First-principles data

r²SCAN gives monoclinic Li2TbSbSe4 (P2/m) a cell volume V of 186.6 Å³ and a number of atoms in the cell of 8.
r²SCAN gives β-RbCuC2 a cell volume V (Z = 1) of 99.65 Å³ and a volume per atom of 24.91 Å³.